With r2SCAN, we obtain for the (001) facet of KBaScMoO6 (P42/mmc) a surface IP of 4.27 eV.
Calculations on the (01-1) facet of BaCa2Ge3O9 (P-1) (2 O termination above CaO, from the bulk band edges) with r2SCAN yield a surface IP of 6.96 eV.
With r2SCAN, we obtain for the (10-14) facet of Al2(SeO4)3 (R-3) (O termination above O and AlO, from the bulk band edges) a surface IP of 8.60 eV.
Calculations on the (010) facet of SrS3 (Aea2) (S termination above SrS, from the bulk band edges) with r2SCAN+rVV10 yield a surface IP of 4.91 eV.
With HSE06, we obtain for the (101) facet of Sr5Sb3F (I4/mcm) (a half layer of Sr termination above Sb, from the bulk band edges) a surface IP of 2.29 eV.
Calculations on the (110) facet of melilite-type Ba2CoGe2O7 (GeO termination above 2 O, from the bulk band edges) with HSE06 yield a surface IP of 6.15 eV.
Calculations on the (100) facet of BaGaAlTe4 (P4/nbm) (t_film = 12.6 Å) with BEEF-vdW yield a surface IP of 5.66 eV.
With HSE06, we obtain for the (110) surface of Zn4SeS3 (P-43m) (ending in Zn2S2 over Zn2SeS, from the bulk band edges) a surface IP of 6.57 eV.
With HSE06, we obtain for the (100) facet of BaGe2S5 (Fd-3m) (S termination above 2 S (out of Ge2S2), a half layer of Ba, 2 Ge (out of Ge2S2) and 4 S, from the bulk band edges) a surface IP of 7.46 eV.
With HSE06+D3, we obtain for an isolated sheet of Ag2CdP2S6 (C2/c) (1L) a surface IP of 6.75 eV.
Calculations on the (110) facet of low-temperature Ru2Ge3 (Ge termination above Ge and Ge, from the bulk band edges) with HSE06 yield a surface IP of 4.47 eV.
With HSE06, we obtain for the (001) facet of CrBr2 (C2/m) (Br termination above Cr, from the bulk band edges) a surface IP of 6.64 eV.